Simulation summary

| crystal | space group | system | theory | remark | result |
|---|---|---|---|---|---|
| La$_{2}$MgHfO$_{6}$ | P2$_{1}$/c, monoclinic | at T = 600 K | DFT (r2SCAN) | - | frequency below which phonons contribute 50% of κ$_{L}$ 49 cm⁻¹; frequency below which phonons contribute 90% of κ$_{L}$ 178 cm⁻¹ |
| Mn$_{10}$Ge$_{3}$Si$_{3}$ | P$\bar{6}$2m, hexagonal | - | DFT (r2SCAN) | - | E$_{f}$ -0.27 eV atom⁻¹ |
| MgSi$_{11}$C$_{11}$ | P3m1, trigonal | - | DFT-PBEsol | - | magnetization M 0.00 μB/atom |
| CoNi$_{2}$Al | P4/mmm, tetragonal | - | DFT (LDA) | - | orbital moment m$_{orb}$ of the most strongly magnetic element 0.061 μ_B |
| FeNb3S6 | P6322 | (10-10) surface, ending in FeNb2S4 over Nb2S4 | DFT (r2SCAN) | - | outward displacement of the outermost Nb atoms relative to the slab centre -0.28 Å; outward displacement of the outermost Fe atoms relative to the slab centre -0.48 Å |
| orthorhombic BeSiN$_{2}$ | - | N-on-Si antisite, under the most favorable growth conditions for the defect | r²SCAN with HSE06 band edges | - | formation energy at the VBM for charge state +1 5.43 eV; formation energy at the VBM for charge state 0 8.20 eV; formation energy at the VBM for charge state -1 11.79 eV; formation energy at the VBM for charge state -2 16.27 eV; formation energy at the VBM for charge state -3 21.21 eV |
| K$_{3}$Mn$_{2}$Br$_{3}$Cl$_{4}$ | Immm, orthorhombic | - | hybrid DFT (HSE06) | - | calculated VBM–CBM gap 4.93 eV |
| Ag$_{3}$MoBr$_{2}$Cl$_{6}$ | C2/m, monoclinic | - | r²SCAN+U+rVV10 | - | free-carrier plasma frequency 0.58 eV; √⟨v_F²⟩ 1.39 ×10⁵ m/s; product of electrical resistivity ρ and carrier mean free path λ 226 ×10⁻¹⁶ Ω m²; lowest plasma frequency ω$_{p}$ 0.38 eV; maximum plasma frequency 0.83 eV; resistivity–mean free path product along the best axis 124 ×10⁻¹⁶ Ω m² |
| SrPdV$_{2}$O$_{8}$ | P$\bar{3}$m1, trigonal | - | DFT (r2SCAN) | - | hull distance 70 meV per atom; cohesion energy 5.32 eV atom⁻¹; mass density 3.98 g/cm3 |
| HgGaCl4 | P-1 | -2.4% uniaxial strain along [100] | DD-PBE0 | - | calculated minimum direct energy gap 5.199 eV |
| ScNiGe | Pnma, orthorhombic | neutral missing Ni atom, Ni-rich growth conditions | DFT (r2SCAN) | - | formation energy before relaxation 1.59 eV; total moment difference (final − initial) 0.0 μ_B |
| Ca4Al2Sb2Te3 | P63/mmc | - | r²SCAN+rVV10 | - | mass density 4.21 g/cm3; cohesion energy 3.95 eV atom⁻¹ |
| Ra$_{2}$CuAmO$_{6}$ | I4/mmm, tetragonal | - | DFT (r2SCAN) | - | E$_{f}$ -2.29 eV atom⁻¹ |
| Ba2Cu2O3 | C2/m | - | DFT (r2SCAN) | - | vibrational free energy at 50 K 42 meV per atom; vibrational free energy at 100 K 37 meV per atom; vibrational free energy at 200 K 17 meV per atom; vibrational free energy at 298 K -13 meV per atom; vibrational free energy at 600 K -144 meV per atom; vibrational free energy at 1000 K -375 meV per atom |
| CH6N5NaO3 | C2/c | - | r²SCAN+SOC | - | spin splitting ΔE$_{VB}$ 0.00 meV; valence-band spin-splitting constant 0.00 eV Å; CB spin splitting 0.00 meV; linear spin-splitting coefficient of the conduction band 0.00 eV Å |
| K$_{3}$Sc$_{3}$SnS$_{8}$ | R$\bar{3}$m, rhombohedral | - | DFT (r2SCAN) | - | vibrational free energy at 50 K 36 meV per atom; vibrational free energy at 100 K 33 meV per atom; vibrational free energy at 200 K 17 meV per atom; vibrational free energy at 298 K -9 meV per atom; vibrational free energy at 600 K -131 meV per atom; vibrational free energy at 1000 K -353 meV per atom |
| Zr$_{2}$Pt | I4/mcm, tetragonal | - | DFT (r2SCAN) | - | free-carrier plasma frequency 2.44 eV; √⟨v_F²⟩ 2.20 ×10⁵ m/s; product of electrical resistivity ρ and carrier mean free path λ 20.3 ×10⁻¹⁶ Ω m²; lowest plasma frequency ω$_{p}$ 2.31 eV; maximum plasma frequency 2.67 eV; resistivity–mean free path product along the best axis 18.8 ×10⁻¹⁶ Ω m² |
| KAgZrF$_{6}$ | P312, trigonal | neutral He at an interstitial site, 27-atom supercell, referenced to the pure elements | LAK | doubtful: it includes the strain energy of another functional's geometry | ΔE$_{f}$ -0.01 eV |
| ZrZn$_{11}$Al | C2/m, monoclinic | - | DFT (r2SCAN) | - | bulk elastic modulus 105 GPa |
| Nb$_{2}$Cr$_{2}$C$_{3}$(10$\bar{1}$4) slab | R$\bar{3}$m, rhombohedral | - | DFT (r2SCAN) | - | E$_{vac}$ − E$_{F}$ 3.76 eV |
| Sn$_{3}$Te$_{2}$Cl$_{2}$ | C2/m, monoclinic | - | r²SCAN+rVV10 | - | intralayer electron effective mass 0.19 m_e; m$_{e}$* (DOS) 0.17 m_e; conduction-band effective DOS at 300 K 1.8e+18 per cm³; E$_{CB2}$ − E$_{CB1}$ 1.47 eV; effective mass of a hole (m*$_{h}$) 0.20 m_e; hole effective mass parallel to the layers 0.15 m_e |
| Ba$_{4}$Ti$_{3}$O$_{10}$ | Fmm2, orthorhombic | at T = 300 K | DFT (r2SCAN) | - | median free path of the heat carriers 24 nm; median v$_{g}$ of heat-carrying phonons 2.9 km/s; median lifetime of heat-carrying phonons 8.6 ps |
| Rb$_{3}$NaTh$_{2}$S$_{6}$ | C2/m, monoclinic | - | r²SCAN+rVV10 | - | average Bader charge of Rb 0.80 e; average Bader charge of Na 0.87 e; average Bader charge of Th 2.38 e; average Bader charge of S -1.34 e |
| Mg$_{5}$MnRh$_{6}$ | Cmmm, orthorhombic | - | DFT (r2SCAN) | - | magnetization M 0.00 μB/atom |